r²SCAN run on CoSn2 (I4/mcm) finished: volume of the unit cell (12 atoms) = 216.2 Å³
SCAN run on ScRh₂PtB (P4/mmm, #123) finished: volume of the unit cell (5 atoms) = 69.32 Å³
r2SCAN+U run on Rb₃SrNi₂F₉ (P3̄m1, #164) finished: volume of the unit cell (Z = 1) = 234.3 Å³, volume per atom = 15.62 Å³
r²SCAN run on ordered Ga₀.₆₂₅Al₀.₃₇₅As (P3m1, #156) finished: volume of the unit cell = 364.9 Å³, number of atoms in the cell = 16
r2SCAN+rVV10 run on C₂H₆ClN₅O₄ (P1̄, #2) finished: volume of the unit cell (Z = 2) = 338.4 Å³, volume per atom = 9.400 Å³
PBEsol run on L12 FePd₃ (Pm3̄m, #221) finished: volume of the unit cell (Z = 1) = 56.02 Å³
PBEsol run on cubic perovskite BaMoO₃ (Pm3̄m, #221) finished: volume of the unit cell (5 atoms) = 64.76 Å³
PET-MAD-S 1.6 (machine-learned potential) run on Cd₄ZnSTeSe₃ (C2, #5) finished: volume of the unit cell = 1119 Å³, number of formula units Z = 4, volume per atom = 27.98 Å³
optB86b-vdW run on SrRhGa (P4/nmm, #129) finished: volume of the unit cell = 140.1 Å³, number of atoms in the cell = 6
PBEsol run on Pt2AuCu (P4mm) finished: volume of the unit cell = 58.38 Å³, number of formula units Z = 1, volume per atom = 14.60 Å³
PBEsol run on Ti₂CoAl₂ (I4mm, #107) finished: volume of the unit cell (Z = 2) = 142.2 Å³
BLYP run on Sr₃Ga₂SnGe (Imm2, #44) finished: volume of the unit cell = 438.8 Å³, number of atoms in the cell = 14, volume per atom = 31.34 Å³
HSE06 run on Na2BeP2O7 (C2) finished: volume of the unit cell (24 atoms) = 310.3 Å³, volume per atom = 12.93 Å³
r²SCAN run on NiAgCu12Ge2 (Imm2) finished: volume of the unit cell (Z = 2) = 390.1 Å³
PET-MAD-S 1.6 (machine-learned potential) run on kesterite-type Cu₂ZnSnS₄ finished: volume of the unit cell = 318.1 Å³, number of formula units Z = 2
r2SCAN+rVV10 run on La₃SiCl₃ (Pm3̄m, #221) finished: volume of the unit cell (Z = 1) = 208.4 Å³, volume per atom = 29.77 Å³